DFT results

Within r2SCAN, Sb in place of As at the interface of In0.25Ga0.75As on GaAs(001) (0.78×10¹⁴ per cm²) is found to have an energy of segregation to the interface from within GaAs of 0.00 eV, an energy of segregation to the interface from within In₀.₂₅Ga₀.₇₅As of -0.04 eV and a band offset shift (In₀.₂₅Ga₀.₇₅As − GaAs) of 0.00 eV. Within r2SCAN, Y₂PdAuGa₄ (Amm2) is found to have a bulk modulus K of 105 GPa. Y₇OsBr₁₂ (R3̄) was studied in r2SCAN, where its Curie temperature (Tc) equals 30 K, its mean-field transition temperature TMF equals 47 K, its asymptotic Curie temperature equals 39 K and its magnon bandwidth W equals 306 meV. the (011) WO₃ surface (P2/c) was studied in r2SCAN, where its surface IP equals 8.24 eV. BaPt₂Sb₂ (P2₁/m) was studied in r2SCAN, where its Ba 5p electron count per atom (filled states) equals 6.0, its occupied Ba 5p band center relative to the Fermi level equals -13.52 eV, its Pt 5d electron count per atom (filled states) equals 9.2, its occupied Pt 5d band center relative to the Fermi level equals -3.41 eV, its Sb 5s electron count per atom (filled states) equals 1.7 and its occupied Sb 5s band center relative to the Fermi level equals -9.77 eV. Within r2SCAN, K₄TcO₅ (I4) is found to have a spin splitting between the valence band edges of 1.45 eV and a CBM offset between the two spin channels of 0.32 eV. NaLi₂RuF₆ (R3) was studied in r2SCAN, where its energy above the ground-state hull equals 58 meV atom⁻¹, its energy of cohesion equals 4.19 eV per atom and its crystallographic density Dx equals 3.70 g/cm³. Within r2SCAN, Ti₃Ni₄Bi₂Sb₂ (I4̄2m) (at 600 K) is found to have a lattice thermal conductivity along the a axis of 4.0 W m-1 K-1, a lattice thermal conductivity κl in the b direction of 4.0 W m-1 K-1 and a κph ∥ c of 3.7 W m-1 K-1. the (101̄0) La₃Pt₂In₃ surface (P6̄2m) (13.5 Å film) was studied in PBEsol, where its surface formation energy equals 1.21 J m-2. Within HSE06, a substitutional carbon impurity paired with a substitutional bismuth impurity in c-Si (remark: shallow levels aren't counted) is found to have a highest charge state in which the defect is stable of 1 e and a minimum stable charge of -1 e. Zn on Cd's site in CdZnTe2 (Cm) (site 2a at 0.24 0 0.91, in the growth that favours it most) was studied in r2SCAN+rVV10 with HSE06 band edges, where its defect formation energy at the valence band maximum (q = 0) equals -0.01 eV. Within r2SCAN, antiperovskite Tb₃InN is found to have a shear elastic modulus of 69.3 GPa, an E-modulus of 167 GPa, a ν of 0.20, a crystallographic density Dx of 8.95 g/cm³, a modulus of hydrostatic compression of 93.4 GPa and a universal anisotropic index of 0.02. Ca₂Zn₅Ge (Cmcm) was studied in r2SCAN, where its abs. cross section per particle volume (small sphere in water, 400–700 nm) equals 18 μm²/μm³ and its abs. cross section per particle volume (small sphere in water, 700–1350 nm) equals 5.5 μm²/μm³. BaMn2V2O8 (R-3) was studied in r2SCAN+U, where its V–O nearest-neighbor distance equals 1.66 Å, its Mn–O nearest-neighbor distance equals 2.14 Å and its Ba–O nearest-neighbor distance equals 3.00 Å. Within r2SCAN+rVV10 shifted to the HSE06 gap, K₂Ag₂MgBr₆ (C2/m) is found to have a n∞ of 1.84, a high-frequency relative permittivity of 3.38, a real part of the complex refractive index at 589 nm of 1.89, a long-wavelength birefringence of 0.083, a refractive-index anisotropy at 589 nm of 0.092 and a constringence of 23. B vacancy in BaB2Se4 (Cccm) was studied in r2SCAN+rVV10 with HSE06 band edges, where its unpaired-spin count for q = +2 equals 1, its unpaired-spin count for q = +1 equals 0.00, its unpaired-spin count for q = 0 equals 1, its unpaired-spin count for q = -1 equals 0.00, its unpaired-spin count for q = -2 equals 1 and its unpaired-spin count for q = -3 equals 0.00.